Simulation summary

formula	symmetry	functional	result
cubic TiRe	Pm-3m	r2SCAN, harmonic	ratio of the lowest phonon gap's upper edge to its lower (1 if there is no gap) by r2SCAN 1.13; zero-point energy by r2SCAN 37.1 meV per atom; vibrational entropy at 298 K by r2SCAN 58.8 J/(mol K)
tetragonal VTa5Pt2	P-4m2	PBEsol+DMFT	electronic heat capacity coefficient γ 34.624 mJ/(mol K²)